Calculated properties

Within r2SCAN with HSE06 band edges, Mg on Cu's site in Cu2Ga2SeS3 in C2 (in the growth that favours it most) is found to have a defect formation enthalpy with the Fermi energy at midgap of 0.63 eV.
An O-for-Se substitution in In6Se7 in P21/m (site 2e at 0.16 0.25 0.49, in the growth that favours it most) was studied in r2SCAN+rVV10 with HSE06 band edges, where its defect formation enthalpy with the Fermi energy at midgap equals 0.96 eV.
Within r2SCAN with HSE06 band edges, an In-for-Cd substitution in MgCd7O8 in P3m1 (site 1b at 1/3 2/3 0.49, in the growth that favours it most) (remark: Its formation energy is below zero at every Fermi level, so either the crystal takes up this defect in bulk, or a competing phase that would limit it isn't listed) is found to have a defect formation enthalpy with the Fermi energy at midgap of -1.60 eV.
Within r2SCAN with HSE06 band edges, a Si-for-Ga substitution in Ga3AlP4 in P-43m (in the growth that favours it most) (remark: further charges may be stable) is found to have a defect formation enthalpy with the Fermi energy at midgap of 0.16 eV.
Within r2SCAN with HSE06 band edges, a Ho-for-Na substitution in NaCuTiS3 in Pnma (in the growth that favours it most) (remark: further charges may be stable) is found to have a defect formation enthalpy with the Fermi energy at midgap of 0.61 eV.
Within r2SCAN+rVV10 with HSE06 band edges, a Cl-for-O substitution in C16H17N3O4 in P-1 (site 2i at 0.47 0.39 0.68, in equilibrium with the phases into which the crystal would decompose) (remark: further charges may be stable) is found to have a defect formation enthalpy with the Fermi energy at midgap of 1.51 eV.
Se on Sn's site in Zn2SnSe4 in I-4 (in the growth that favours it most) was studied in r2SCAN+rVV10 with HSE06 band edges, where its defect formation enthalpy with the Fermi energy at midgap equals 1.45 eV.
As on Se's site in BiAl2Se4 in P4/nnc (in the growth that favours it most) was studied in r2SCAN+rVV10 with HSE06 band edges (remark: further charges may be stable), where its defect formation enthalpy with the Fermi energy at midgap equals 0.69 eV.